DFT results

formula, symmetry, functional, strongest infrared line wavenumber [1/cm], IR intensity of the most intense mode [km/mol], IR intensity summed over all modes [km/mol], largest ωLO among the polar modes [1/cm]
monoclinic C2H6N4NaO4P, "C2/c, monoclinic", r²SCAN+rVV10 and r²SCAN, 1449, 995, 10610, 3562
ilmenite NaBiO3, R-3, r2SCAN, 428, 1029, 2543, 581
monoclinic C7H3N2O6Rb, "C2/c, monoclinic", r²SCAN+rVV10 and r²SCAN, 1338, 1046, 4558, 3220
orthorhombic O4 P1 V1, "Pnma, orthorhombic", r²SCAN+U and HSE06, 1105, 1516, 5734, 1274
rhombohedral Cu3 S3 Te1 V1, "R3m, rhombohedral", r2SCAN, 444, 341, 494, 451
monoclinic Ga2 Se2 Te2 Zn1, "C2, monoclinic", r²SCAN+rVV10 and r²SCAN, 225, 268, 1245, 252
orthorhombic B2 Se6 Sr1, "Cmc2_1, orthorhombic", r²SCAN+rVV10 and r²SCAN, 560, 728, 1724, 670
MgMnO3, R-3, r²SCAN+U and HSE06, 504, 2395, 4135, 746
triclinic KCa2(HPO4)(H2PO4)3·2H2O, "P1, triclinic", r2SCAN, 2542, 6013, 46401, 3624
tetragonal As1 Co1 O4, "I4_1md, tetragonal", r²SCAN+U, 717, 1373, 4270, 846
triclinic H1 O4 Rb1 Se1, "P1, triclinic", r2SCAN, 2728, 1771, 6326, 2841
KNbS2, P63/mmc, r2SCAN, 194, 119, 210, 410